DFT results

Q: What does Boltzmann equation in r2SCAN+rVV10 give for WO2 (space group R3m) (temperature: 300)?
A: The average lattice thermal conductivity at 300 K (r2SCAN+rVV10) is 180.0 W/(m K), the lattice contribution to the thermal conductivity along the least conducting axis at 300 K, calculated by solving the BTE with the r²SCAN functional is 4.27 W/(m K), the ratio of maximum to minimum directional lattice thermal conductivity at 300 K from the Boltzmann transport equation with the r2SCAN functional is 62.78, the average frequency-normalised phonon linewidth at 300 K (Boltzmann transport, r2SCAN) is 0.33 % and the relative coherence contribution to the lattice thermal conductivity at 300 K (BTE, r2SCAN) is 0.02 %.